Calculated properties

Calculations on CoFe3PdNi3 (space group Imm2) with r²SCAN yield a volume of 11.7 Å3/atom.

With r2SCAN+rVV10, we obtain for BaGa₂Te₄ (space group Cccm) an electric field gradient Vzz at Ba of 3.70 ×10²¹ V/m², an EFG asymmetry parameter η at the Ba site of 0.35, a magnitude of e²qQ/h at the Ba site of 21.1 MHz, a highest Ba NQR frequency of 10.8 MHz, an electric field gradient Vzz at Ga of -0.73 ×10²¹ V/m² and an EFG asymmetry parameter η at the Ga site of 0.36.

With r²SCAN, we obtain for BeO (space group F-43m) a static εr of 6.9. In the lab, BeO (P63mc) shows a static permittivity of 6.6 (at 10 GHz).

With r²SCAN, we obtain for YMgCuP₂ (space group P3m1) a one-dimensional r.m.s. amplitude of vibration of yttrium atoms at 0 K of 0.039 Å, a one-dimensional r.m.s. amplitude of vibration of magnesium atoms at 0 K of 0.056 Å, a one-dimensional r.m.s. amplitude of vibration of copper atoms at 0 K of 0.054 Å and a one-dimensional r.m.s. amplitude of vibration of phosphorus atoms at 0 K of 0.049 Å.

Calculations on Sr₂CuZn₂ (space group C2/m) with r²SCAN yield an elastic constant C44 of 16.7 GPa, an elastic constant C55 of 15.8 GPa, an elastic constant C66 of 15.1 GPa, an elastic constant C15 of -4.7 GPa, an elastic constant C25 of -1.4 GPa and an elastic constant C35 of -6.5 GPa.

With r2SCAN+rVV10, we obtain for HoTeI (space group Pmmn) a formation energy from the elements of -1.63 eV atom⁻¹.

With r2SCAN+rVV10 with HSE06 band edges, we obtain for Rbᵢ in rock-salt rubidium hydride (space group Fm3̄m) (reservoirs: phases into which the host would decompose) a formation energy (charge +1, Fermi level at VBM) of -0.71 eV and a formation energy (charge 0, Fermi level at VBM) of 3.06 eV.

With r2SCAN+rVV10 with HSE06 band edges, we obtain for Co(Ga) in ordered Ga₀.₅Al₀.₅Sb (space group P4̄m2) an unpaired electron count at charge 0 of 2 and an unpaired electron count at charge -1 of 3.

Calculations on Sr2AuGa3 (space group P-6m2) with MS-PBEl yield a volume of 26.3 Å3/atom.

Calculations on Te vacancy in CuAlTeSe (space group Cc) (in the growth that favours it most) with r2SCAN with HSE06 band edges (remark: further charges may be stable) yield a formation energy (charge +2, Fermi level at VBM) of 1.62 eV, a formation energy (charge +1, Fermi level at VBM) of 2.67 eV, a formation energy (charge 0, Fermi level at VBM) of 2.69 eV, a formation energy (charge -1, Fermi level at VBM) of 4.71 eV and a formation energy (charge -2, Fermi level at VBM) of 6.09 eV.

Calculations on Ca₆N₃H₂Br (space group P3̄m1) with r²SCAN yield a ⟨q_Bader⟩(Ca) of 1.42 e, a ⟨q_Bader⟩(N) of -2.02 e, a ⟨q_Bader⟩(H) of -0.81 e and a ⟨q_Bader⟩(Br) of -0.84 e.

With HSE, we obtain for osmium(VII) oxide pentafluoride (space group Pna2₁) a maximum magnitude of the atomic-sphere moment μ(Os) of 0.40 Bohr magnetons and a maximum magnitude of the atomic-sphere moment μ(O) of 0.12 Bohr magnetons.

Calculations on IrPtAl₄ (space group C2/m) with GGA-PBEsol yield a lowest q = 0 optical phonon frequency ν_opt (minus sign if imaginary) of 34.21 cm⁻¹, an electron-phonon coupling constant λ of 0.797 and an electron mean free path at room temperature of 6.609 nm.

Calculations on Ca2GeO4 (space group Fddd) with r²SCAN yield an electric field gradient Vzz at Ca of -4.82 ×10²¹ V/m², an EFG asymmetry parameter η at the Ca site of 0.46, a magnitude of e²qQ/h at the Ca site of 4.76 MHz, a highest Ca NQR frequency of 0.997 MHz, an electric field gradient Vzz at Ge of 5.72 ×10²¹ V/m² and an EFG asymmetry parameter η at the Ge site of 0.68.

Calculations on Rb3TaPoSe3 (space group R3m) with r2SCAN+rVV10 yield a volume of 37.3 Å3/atom.

With r2SCAN+SOC, we obtain for a Cu₂Ge(100) slab (space group P4/nmm) (9.2 Å thick layer) a surface energy σ of 1.23 J m⁻².